First-principles data

fcc Al (111)/tetragonal TlInTe2 (100) interface / r²SCAN+rVV10 (remark: this method failed a lab check: work of separation) / work of separation W_sep 0.396 J m⁻²
β-Ta2N (0001)/rhombohedral MoS2 (0001) interface / r²SCAN+rVV10 (remark: this method failed a lab check: work of separation) / work of separation W_sep 3.11 J m⁻²
orthorhombic Ir2Si (100)/hexagonal Si3N4 (10-10) interface / r²SCAN+rVV10 (remark: this method failed a lab check: work of separation) / work of separation W_sep 3.25 J m⁻²
orthorhombic CaH2 (100)/orthorhombic InGaN2 (110) [wurtzite (10-10)] interface / r²SCAN+rVV10 / work of separation W_sep 1.53 J m⁻² / shortest distance across the interface 1.65 Å / dipole-induced potential shift at the interface -1.06 eV